{"compound": "MgMn2F6", "space_group": "R-3, #148", "method": "r2SCAN+U shifted to the HSE06 gap", "refractive index at long wavelengths": 1.39, "electronic permittivity": 1.92, "refractive index at 589 nm": 1.39, "birefringence at long wavelengths": 0.001, "birefringence at 589 nm": 0.001, "Abbe number": 82}
{"compound": "C11H18O4", "space_group": "P21, #4", "method": "r2SCAN+rVV10 shifted to the HSE06 gap", "refractive index at long wavelengths": 1.59, "electronic permittivity": 2.54, "refractive index at 589 nm": 1.61, "birefringence at long wavelengths": 0.038, "birefringence at 589 nm": 0.039, "Abbe number": 59}
{"compound": "ZrHTeCl", "space_group": "R3m", "method": "r2SCAN+rVV10 shifted to the HSE06 gap", "refractive index at long wavelengths": 2.92, "electronic permittivity": 8.53, "refractive index at 589 nm": 3.42, "birefringence at long wavelengths": 0.409, "birefringence at 589 nm": 0.784, "onset of direct absorption at 1 per μm [eV]": 2.49}
{"compound": "AgRuF6", "space_group": "R-3", "method": "r2SCAN shifted to the HSE06 gap", "refractive index at long wavelengths": 2.08, "electronic permittivity": 4.33, "refractive index at 589 nm": 4.18, "birefringence at long wavelengths": 0.128, "birefringence at 589 nm": 1.271, "onset of direct absorption at 1 per μm [eV]": 2.01}
{"compound": "C12H8N2O5", "space_group": "C2/c, #15", "method": "r2SCAN+rVV10 shifted to the HSE06 gap", "refractive index at long wavelengths": 1.90, "electronic permittivity": 3.62, "refractive index at 589 nm": 2.04, "birefringence at long wavelengths": 0.584, "birefringence at 589 nm": 0.788, "Abbe number": 6.8}
{"compound": "MnICl", "space_group": "P21/c", "method": "r2SCAN+U+rVV10 shifted to the HSE06 gap", "refractive index at long wavelengths": 1.99, "electronic permittivity": 3.96, "refractive index at 589 nm": 2.05, "birefringence at long wavelengths": 0.039, "birefringence at 589 nm": 0.045, "Abbe number": 24}
{"compound": "C12H14N2O3S3", "space_group": "P-1, #2", "method": "r2SCAN+rVV10 shifted to the HSE06 gap", "refractive index at long wavelengths": 1.84, "electronic permittivity": 3.37, "refractive index at 589 nm": 1.90, "birefringence at long wavelengths": 0.398, "birefringence at 589 nm": 0.491, "Abbe number": 16}
{"compound": "RbK2TeF", "space_group": "P4/mmm, #123", "method": "r2SCAN+rVV10 shifted to the HSE06 gap", "refractive index at long wavelengths": 1.90, "electronic permittivity": 3.61, "refractive index at 589 nm": 1.99, "birefringence at long wavelengths": 0.020, "birefringence at 589 nm": 0.029, "Abbe number": 13}
{"compound": "RbFeS2", "space_group": "Immm", "method": "r2SCAN+rVV10 shifted to the HSE06 gap", "refractive index at long wavelengths": 2.25, "electronic permittivity": 5.08, "refractive index at 589 nm": 2.49, "birefringence at long wavelengths": 0.298, "birefringence at 589 nm": 0.397, "onset of direct absorption at 1 per μm [eV]": 2.60}
{"compound": "Bi4MgTe7", "space_group": "P-3m1", "method": "r2SCAN+rVV10 shifted to the HSE06 gap", "refractive index at long wavelengths": 4.48, "electronic permittivity": 20.1, "refractive index at 589 nm": 6.47, "birefringence at long wavelengths": 0.141, "birefringence at 589 nm": 0.170, "onset of direct absorption at 1 per μm [eV]": 1.25}
{"compound": "Na2MgHfSe4", "space_group": "P2/m, #10", "method": "r2SCAN shifted to the HSE06 gap", "refractive index at long wavelengths": 2.51, "electronic permittivity": 6.29, "refractive index at 589 nm": 2.58, "birefringence at long wavelengths": 0.238, "birefringence at 589 nm": 0.427, "onset of direct absorption at 1 per μm [eV]": 1.76}
{"compound": "Y2SnSe4", "space_group": "Cmcm", "method": "r2SCAN+rVV10 shifted to the HSE06 gap", "refractive index at long wavelengths": 2.87, "electronic permittivity": 8.23, "refractive index at 589 nm": 3.31, "birefringence at long wavelengths": 0.190, "birefringence at 589 nm": 0.183, "onset of direct absorption at 1 per μm [eV]": 2.10}
{"compound": "Na2Cr3Cl8", "space_group": "C2/m, #12", "method": "r2SCAN+U+rVV10 shifted to the HSE06 gap", "refractive index at long wavelengths": 1.72, "electronic permittivity": 2.95, "refractive index at 589 nm": 1.74, "birefringence at long wavelengths": 0.067, "birefringence at 589 nm": 0.072, "Abbe number": 39}
{"compound": "C24H38N2O4", "space_group": "P-1", "method": "r2SCAN+rVV10 shifted to the HSE06 gap", "refractive index at long wavelengths": 1.69, "electronic permittivity": 2.87, "refractive index at 589 nm": 1.74, "birefringence at long wavelengths": 0.295, "birefringence at 589 nm": 0.361, "Abbe number": 19}
{"compound": "C5H11O6P", "space_group": "P-1, #2", "method": "r2SCAN+rVV10 shifted to the HSE06 gap", "refractive index at long wavelengths": 1.54, "electronic permittivity": 2.36, "refractive index at 589 nm": 1.54, "birefringence at long wavelengths": 0.059, "birefringence at 589 nm": 0.060, "Abbe number": 84}
{"compound": "TlSc2F7", "space_group": "Cmmm", "method": "r2SCAN shifted to the HSE06 gap", "refractive index at long wavelengths": 1.63, "electronic permittivity": 2.66, "refractive index at 589 nm": 1.65, "birefringence at long wavelengths": 0.018, "birefringence at 589 nm": 0.021, "Abbe number": 53}
{"compound": "CsCoHfS3", "space_group": "P21/m, #11", "method": "r2SCAN shifted to the HSE06 gap", "refractive index at long wavelengths": 2.60, "electronic permittivity": 6.74, "refractive index at 589 nm": 2.64, "birefringence at long wavelengths": 0.540, "birefringence at 589 nm": 0.577, "onset of direct absorption at 1 per μm [eV]": 1.36}
{"compound": "Ce2AcUO8", "space_group": "Pmmm, #47", "method": "r2SCAN+U shifted to the HSE06 gap", "refractive index at long wavelengths": 2.30, "electronic permittivity": 5.31, "refractive index at 589 nm": 2.49, "birefringence at long wavelengths": 0.174, "birefringence at 589 nm": 0.190, "onset of direct absorption at 1 per μm [eV]": 2.25}
{"compound": "CsCo2RhCl8", "space_group": "R-3, #148", "method": "r2SCAN+U+rVV10 shifted to the HSE06 gap", "refractive index at long wavelengths": 1.96, "electronic permittivity": 3.84, "refractive index at 589 nm": 2.05, "birefringence at long wavelengths": 0.001, "birefringence at 589 nm": 0.001, "Abbe number": 13}
{"compound": "La2NiGaO6", "space_group": "P21/c, #14", "method": "r2SCAN+U shifted to the HSE06 gap", "refractive index at long wavelengths": 2.42, "electronic permittivity": 5.85, "refractive index at 589 nm": 3.03, "birefringence at long wavelengths": 0.289, "birefringence at 589 nm": 0.422, "onset of direct absorption at 1 per μm [eV]": 2.15}
{"compound": "Sb3AsS6", "space_group": "Pmc21", "method": "r2SCAN+rVV10 shifted to the HSE06 gap", "refractive index at long wavelengths": 3.41, "electronic permittivity": 11.6, "refractive index at 589 nm": 4.01, "birefringence at long wavelengths": 0.666, "birefringence at 589 nm": 1.237, "onset of direct absorption at 1 per μm [eV]": 1.64}
{"compound": "Ca2CeZrAs4", "space_group": "P2/m, #10", "method": "r2SCAN shifted to the HSE06 gap", "refractive index at long wavelengths": 4.34, "electronic permittivity": 18.8, "refractive index at 589 nm": 3.09, "birefringence at long wavelengths": 0.672, "birefringence at 589 nm": 0.197, "onset of direct absorption at 1 per μm [eV]": 0.57}
{"compound": "CuTiTeO6", "space_group": "C2/c, #15", "method": "r2SCAN shifted to the HSE06 gap", "refractive index at long wavelengths": 2.09, "electronic permittivity": 4.37, "refractive index at 589 nm": 2.15, "birefringence at long wavelengths": 0.128, "birefringence at 589 nm": 0.128, "Abbe number": 23}
{"compound": "C36H34O4", "space_group": "P-1", "method": "r2SCAN+rVV10 shifted to the HSE06 gap", "refractive index at long wavelengths": 2.09, "electronic permittivity": 4.38, "birefringence at long wavelengths": 1.044, "onset of direct absorption at 1 per μm [eV]": 2.17, "calculated onset above band gap [eV]": 0.12, "onset of direct absorption at 10 per μm [eV]": 2.17}
{"compound": "MgV6O5F19", "space_group": "P1, #1", "method": "r2SCAN+U+rVV10 shifted to the HSE06 gap", "refractive index at long wavelengths": 1.85, "electronic permittivity": 3.41, "refractive index at 589 nm": 1.91, "birefringence at long wavelengths": 0.156, "birefringence at 589 nm": 0.197, "Abbe number": 18}
{"compound": "barium iodate", "space_group": "C2/c, #15", "method": "r2SCAN shifted to the HSE06 gap", "refractive index at long wavelengths": 1.86, "electronic permittivity": 3.47, "refractive index at 589 nm": 1.90, "birefringence at long wavelengths": 0.127, "birefringence at 589 nm": 0.140, "Abbe number": 30}
{"compound": "RbBiMnCl6", "space_group": "P-31c", "method": "r2SCAN+U+rVV10 shifted to the HSE06 gap", "refractive index at long wavelengths": 1.80, "electronic permittivity": 3.25, "refractive index at 589 nm": 1.85, "birefringence at long wavelengths": 0.043, "birefringence at 589 nm": 0.050, "Abbe number": 25}
{"compound": "K3HCl2", "space_group": "Immm, #71", "method": "r2SCAN+rVV10 shifted to the HSE06 gap", "refractive index at long wavelengths": 1.56, "electronic permittivity": 2.42, "refractive index at 589 nm": 1.58, "birefringence at long wavelengths": 0.005, "birefringence at 589 nm": 0.007, "Abbe number": 33}
{"compound": "LaGaPo2", "space_group": "R-3m", "method": "r2SCAN+rVV10 shifted to the HSE06 gap", "refractive index at long wavelengths": 3.49, "electronic permittivity": 12.2, "refractive index at 589 nm": 4.65, "birefringence at long wavelengths": 0.037, "birefringence at 589 nm": 0.222, "onset of direct absorption at 1 per μm [eV]": 1.68}
{"compound": "La5Re2O12", "space_group": "C2/m, #12", "method": "r2SCAN shifted to the HSE06 gap", "refractive index at long wavelengths": 2.48, "electronic permittivity": 6.17, "refractive index at 589 nm": 2.15, "birefringence at long wavelengths": 0.898, "birefringence at 589 nm": 0.160, "onset of direct absorption at 1 per μm [eV]": 1.24}
{"compound": "Rb2LiBiF6", "space_group": "Fm-3m, #225", "method": "r2SCAN shifted to the HSE06 gap with spin–orbit coupling", "refractive index at long wavelengths": 1.60, "electronic permittivity": 2.57, "refractive index at 589 nm": 1.62, "Abbe number": 38, "onset of direct absorption at 1 per μm [eV]": 5.53, "calculated onset above band gap [eV]": 0.46}
{"compound": "LaCrIrO6", "space_group": "P-31c, #163", "method": "r2SCAN+U shifted to the HSE06 gap", "refractive index at long wavelengths": 2.75, "electronic permittivity": 7.55, "refractive index at 589 nm": 1.56, "birefringence at long wavelengths": 0.402, "birefringence at 589 nm": 0.961, "onset of direct absorption at 1 per μm [eV]": 1.61}